Computed values

Task: estimate the SevenNet-0 (machine-learned potential) result for Hf5Ta (P-62m) (remark: doubtful: it relaxed to a cell whose proportions differ from the given one's by over 8%).
Answer: cell volume 130.5 Å³, number of formula units Z 1 and volume per atom 21.75 Å³

Task: estimate the r2SCAN+rVV10 result for cesium silver tantalum telluride (Cs$_{2}$AgTaTe$_{4}$) (C2).
Answer: unit cell volume (Z = 2) 646.1 Å³

Task: estimate the r2SCAN+rVV10 result for Mo3S5Se (R3).
Answer: conventional cell volume (hexagonal axes, Z = 3) 514.4 Å³

Q: What does HSE give for cadmium manganese chromium selenide (CdMnCr$_{4}$Se$_{8}$) (F$\bar{4}$3m)?
A: The volume of the conventional unit cell (Z = 4) is 1242 Å³.

Q: What does r²SCAN give for antiferroelectric NaCN (Pmmn)?
A: The conventional cell volume is 93.43 Å³ and the number of atoms in the cell is 6.

Task: estimate the PET-OMAD-S (machine-learned potential) result for cadmium mercury zinc selenide (Cd$_{2}$HgZnSe$_{4}$) (Amm2).
Answer: conventional cell volume 428.3 Å³ and number of formula units Z 2

Q: What does vdW-DF-cx give for GeScSbSe$_{4}$ (R3m)?
A: The unit cell volume (hexagonal axes, 21 atoms) is 516.7 Å³.

Task: estimate the HSE result for V$_{12}$AlSn$_{3}$ intermetallic (Fm$\bar{3}$).
Answer: unit cell volume 930.8 Å³, number of atoms in the cell 64 and volume per atom 14.54 Å³

Task: estimate the MACE-MPA-0 (machine-learned potential) result for TiWIr$_{2}$ intermetallic (P4/mmm).
Answer: cell volume V (4 atoms) 59.53 Å³

Q: What does r2SCAN+rVV10 give for Li$_{2}$ZnGeSe$_{2}$S$_{2}$ (C2)?
A: The unit cell volume is 340.0 Å³ and the number of atoms in the cell is 16.

Task: estimate the revPBE result for Ba$_{2}$ZnTeO$_{6}$ (Fm$\bar{3}$m).
Answer: unit cell volume 572.7 Å³ and number of atoms in the cell 40

Q: What does r²SCAN give for ScTa$_{3}$V$_{2}$Fe$_{12}$ intermetallic (I$\bar{4}$m2)?
A: The cell volume is 476.6 Å³ and the number of formula units Z is 2.

Task: estimate the SevenNet-l3i5 (machine-learned potential) result for CaAuBi intermetallic (P6$_{3}$mc).
Answer: conventional cell volume 162.8 Å³ and number of formula units Z 2

Q: What does PET-OMat-S (machine-learned potential) give for Al$_{7}$P$_{2}$BiSb$_{4}$ (R3m)?
A: The volume of the unit cell (hexagonal axes) is 1167 Å³, the number of formula units Z is 3 and the volume per atom is 27.78 Å³.

Q: What does GGA-PBEsol give for CdZn2STe2 (C222)?
A: The cell volume V (12 atoms) is 287.4 Å³.

Q: What does GGA-PBEsol give for In$_{2}$GaAsSb$_{2}$ (Imm2)?
A: The volume of the unit cell (Z = 2) is 363.9 Å³.